First-principles data

At the HSE06 hybrid DFT level, Zr4PdLi [P4/mmm] shows a volume of the unit cell (Z = 1) of 124.0 Å³. At the r2SCAN meta-GGA level, Sn4Al2Ru [P2/m] shows a volume of the unit cell (Z = 2) of 335.2 Å³. According to r2SCAN meta-GGA, Ga2Pt3Si4 [P-3m1] has a volume of the unit cell of 146.8 Å³ and a number of formula units Z of 1. At the MACE-MPA-0+D3(BJ) (machine-learned potential) level, AlGaY2N4 [Cmmm] shows a volume of the unit cell of 200.2 Å³ and a number of formula units Z of 2.